Simulation summary

| Crystal | Symmetry | Theory | Main peak of electron energy loss by TDDFT [eV] |
|---|---|---|---|
| MgAl₂SiP₄ | No. 82 | time-dependent LDA | 16.6 |
| PtB | P4/nmm | time-dependent LDA | 29.3 |
| EuZnCl₄ | No. 88 | time-dependent LDA | 22.0 |
| AcS3 | P63/m | time-dependent LDA | 20.1 |
| MgO | No. 225 | time-dependent LDA | 22.8 |
| Cs₂NaVCl₆ | No. 225 | time-dependent LDA | 22.2 |
| V2CS | P63/mmc | time-dependent LDA | 24.3 |
| MoTc3AlB4 | Pmm2 | time-dependent LDA | 25.9 |
| Mo₄C₂H | No. 227 | time-dependent r²SCAN | 25.6 |
| LiHCl2 | Pmn21 | time-dependent LDA | 20.6 |
| TiWB₄ | No. 191 | time-dependent r²SCAN | 25.1 |
| Os₂PtBe | No. 99 | time-dependent r²SCAN | 30.0 |